With PET-OMat-S (machine-learned potential), we obtain for Ca2Mn4PbGe3 (calcium manganese lead germanide) in #38 a unit-cell volume of 380.8 Å³ and a number of atoms in the cell of 20.